DFT results

Q: What does r2SCAN give for Pt₆MnTi (P6₃/mmc, no. 194)?
A: The N(EF) with SOC is 0.81 per eV per atom and the spin-orbit-corrected cohesive energy E_coh is 5.53 eV/atom.

Task: estimate the r2SCAN result for Ta4PtSi (P4/mcc).
Answer: N(EF) with SOC 0.82 per eV per atom and spin-orbit-corrected cohesive energy E_coh 7.18 eV/atom